compound; symmetry; functional; result
SrNiSn3; I4mm, No. 107; r²SCAN; cell volume V (Z = 2) 245.3 Å³
Mn4FeOs; Cmmm, No. 65; r²SCAN; "cell volume V 160.3 Å³; number of atoms in the cell 12"
MgZnGe2O6; C2/c, No. 15; SevenNet-l3i5 (machine-learned potential); cell volume V (40 atoms) 465.7 Å³
MgBeSi2C3; P63/mmc, No. 194; GGA-PBE; "cell volume V 137.3 Å³; number of atoms in the cell 14"